Sn2PdSrGe (space group I4mm) | r2SCAN | volume-normalised absorption cross-section of a small spherical particle in water over 400–700 nm 13 μm²/μm³ | volume-normalised absorption cross-section of a small spherical particle in water over 700–1350 nm 5.7 μm²/μm³
AlNi3Hf2 (space group P63/mmc) | r2SCAN | volume-normalised absorption cross-section of a small spherical particle in water over 400–700 nm 13 μm²/μm³ | volume-normalised absorption cross-section of a small spherical particle in water over 700–1350 nm 5.0 μm²/μm³
In6LaBa5 (space group Immm) | r2SCAN | volume-normalised absorption cross-section of a small spherical particle in water over 400–700 nm 28 μm²/μm³ | volume-normalised absorption cross-section of a small spherical particle in water over 700–1350 nm 6.1 μm²/μm³
BeLaH5 (space group Imm2) | r2SCAN | volume-normalised absorption cross-section of a small spherical particle in water over 400–700 nm 4.3 μm²/μm³ | volume-normalised absorption cross-section of a small spherical particle in water over 700–1350 nm 1.3 μm²/μm³
Al4CuRh3La2 (space group P-4m2) | r2SCAN | volume-normalised absorption cross-section of a small spherical particle in water over 400–700 nm 19 μm²/μm³ | volume-normalised absorption cross-section of a small spherical particle in water over 700–1350 nm 5.4 μm²/μm³
AlTi4C2Sb (space group P-6m2) | r2SCAN | volume-normalised absorption cross-section of a small spherical particle in water over 400–700 nm 16 μm²/μm³ | volume-normalised absorption cross-section of a small spherical particle in water over 700–1350 nm 5.2 μm²/μm³
Fe3CrZr2 (space group P63/mmc) | r2SCAN | volume-normalised absorption cross-section of a small spherical particle in water over 400–700 nm 12 μm²/μm³ | volume-normalised absorption cross-section of a small spherical particle in water over 700–1350 nm 3.5 μm²/μm³
Rh5Sc2SiB2 (space group P4/mbm) | r2SCAN | volume-normalised absorption cross-section of a small spherical particle in water over 400–700 nm 13 μm²/μm³ | volume-normalised absorption cross-section of a small spherical particle in water over 700–1350 nm 5.5 μm²/μm³
Au7ZnAl2 (space group I4/mmm) | r2SCAN | volume-normalised absorption cross-section of a small spherical particle in water over 400–700 nm 20 μm²/μm³ | volume-normalised absorption cross-section of a small spherical particle in water over 700–1350 nm 1.3 μm²/μm³
SnScLa2 (space group P4/mmm) | r2SCAN | volume-normalised absorption cross-section of a small spherical particle in water over 400–700 nm 18 μm²/μm³ | volume-normalised absorption cross-section of a small spherical particle in water over 700–1350 nm 5.7 μm²/μm³
Mn2Si (space group I4/mmm) | r2SCAN | volume-normalised absorption cross-section of a small spherical particle in water over 400–700 nm 11 μm²/μm³ | volume-normalised absorption cross-section of a small spherical particle in water over 700–1350 nm 3.3 μm²/μm³
NiYbSi2 (space group Cmcm) | r2SCAN | volume-normalised absorption cross-section of a small spherical particle in water over 400–700 nm 19 μm²/μm³ | volume-normalised absorption cross-section of a small spherical particle in water over 700–1350 nm 8.2 μm²/μm³
Y4PS3 (space group Pm-3m) | r2SCAN | volume-normalised absorption cross-section of a small spherical particle in water over 400–700 nm 42 μm²/μm³ | volume-normalised absorption cross-section of a small spherical particle in water over 700–1350 nm 6.0 μm²/μm³
Co3Al (space group Fm-3m) | r2SCAN | volume-normalised absorption cross-section of a small spherical particle in water over 400–700 nm 21 μm²/μm³ | volume-normalised absorption cross-section of a small spherical particle in water over 700–1350 nm 4.4 μm²/μm³
SnLaCa2N (space group P4/mmm) | r2SCAN | volume-normalised absorption cross-section of a small spherical particle in water over 400–700 nm 11 μm²/μm³ | volume-normalised absorption cross-section of a small spherical particle in water over 700–1350 nm 4.7 μm²/μm³
Bi3Pd5 (space group Cmcm) | r2SCAN | volume-normalised absorption cross-section of a small spherical particle in water over 400–700 nm 16 μm²/μm³ | volume-normalised absorption cross-section of a small spherical particle in water over 700–1350 nm 4.1 μm²/μm³
CaRh6Sn3Si (space group P-6m2) | r2SCAN | volume-normalised absorption cross-section of a small spherical particle in water over 400–700 nm 16 μm²/μm³ | volume-normalised absorption cross-section of a small spherical particle in water over 700–1350 nm 5.0 μm²/μm³
Pd5AgAu4 (space group P4/mmm) | r2SCAN | volume-normalised absorption cross-section of a small spherical particle in water over 400–700 nm 20 μm²/μm³ | volume-normalised absorption cross-section of a small spherical particle in water over 700–1350 nm 5.4 μm²/μm³
AuLa2O2 (space group I4/mmm) | r2SCAN | volume-normalised absorption cross-section of a small spherical particle in water over 400–700 nm 6.0 μm²/μm³ | volume-normalised absorption cross-section of a small spherical particle in water over 700–1350 nm 21 μm²/μm³
BaPdSi4 (space group C2/m) | r2SCAN | volume-normalised absorption cross-section of a small spherical particle in water over 400–700 nm 12 μm²/μm³ | volume-normalised absorption cross-section of a small spherical particle in water over 700–1350 nm 3.7 μm²/μm³
LaCoNiSi2 (space group I-4m2) | r2SCAN | volume-normalised absorption cross-section of a small spherical particle in water over 400–700 nm 17 μm²/μm³ | volume-normalised absorption cross-section of a small spherical particle in water over 700–1350 nm 8.8 μm²/μm³
Ca3Zn8Ga (space group R3m) | r2SCAN | volume-normalised absorption cross-section of a small spherical particle in water over 400–700 nm 10 μm²/μm³ | volume-normalised absorption cross-section of a small spherical particle in water over 700–1350 nm 2.5 μm²/μm³
LaPtGe3 (space group P2/m) | r2SCAN | volume-normalised absorption cross-section of a small spherical particle in water over 400–700 nm 14 μm²/μm³ | volume-normalised absorption cross-section of a small spherical particle in water over 700–1350 nm 5.5 μm²/μm³
MgLa5 (space group P4/mmm) | r2SCAN | volume-normalised absorption cross-section of a small spherical particle in water over 400–700 nm 16 μm²/μm³ | volume-normalised absorption cross-section of a small spherical particle in water over 700–1350 nm 4.2 μm²/μm³
Sn4Pt2CaSr (space group Amm2) | r2SCAN | volume-normalised absorption cross-section of a small spherical particle in water over 400–700 nm 16 μm²/μm³ | volume-normalised absorption cross-section of a small spherical particle in water over 700–1350 nm 7.9 μm²/μm³
GaAu2La8 (space group C2/m) | r2SCAN | volume-normalised absorption cross-section of a small spherical particle in water over 400–700 nm 17 μm²/μm³ | volume-normalised absorption cross-section of a small spherical particle in water over 700–1350 nm 3.8 μm²/μm³
MgZnGa6 (space group P4/mmm) | r2SCAN | volume-normalised absorption cross-section of a small spherical particle in water over 400–700 nm 2.6 μm²/μm³ | volume-normalised absorption cross-section of a small spherical particle in water over 700–1350 nm 0.68 μm²/μm³
AuCuO2 (space group C2/m) | r2SCAN | volume-normalised absorption cross-section of a small spherical particle in water over 400–700 nm 21 μm²/μm³ | volume-normalised absorption cross-section of a small spherical particle in water over 700–1350 nm 6.4 μm²/μm³
Ga3Ir4Mg (space group R-3m) | r2SCAN | volume-normalised absorption cross-section of a small spherical particle in water over 400–700 nm 15 μm²/μm³ | volume-normalised absorption cross-section of a small spherical particle in water over 700–1350 nm 7.3 μm²/μm³
Sn2AuSe4 (space group Cc) | r2SCAN+rVV10 | volume-normalised absorption cross-section of a small spherical particle in water over 400–700 nm 8.8 μm²/μm³ | volume-normalised absorption cross-section of a small spherical particle in water over 700–1350 nm 7.1 μm²/μm³
Zn5Ba (space group Cmcm) | r2SCAN | volume-normalised absorption cross-section of a small spherical particle in water over 400–700 nm 13 μm²/μm³ | volume-normalised absorption cross-section of a small spherical particle in water over 700–1350 nm 4.8 μm²/μm³
CaPt4In (space group F-43m) | r2SCAN | volume-normalised absorption cross-section of a small spherical particle in water over 400–700 nm 13 μm²/μm³ | volume-normalised absorption cross-section of a small spherical particle in water over 700–1350 nm 5.2 μm²/μm³